Computed values

At the DFT-r2SCAN level, orthorhombic BaNiP [#64] shows a density of 5.59 g/cm³. At the DFT-r2SCAN level, ZnCrTiS4 [Imma] shows a rms displacement along one axis at 298 K (Zn) of 0.095 Å, a rms displacement along one axis at 298 K (Cr) of 0.081 Å, a rms displacement along one axis at 298 K (Ti) of 0.089 Å and a rms displacement along one axis at 298 K (S) of 0.085 Å.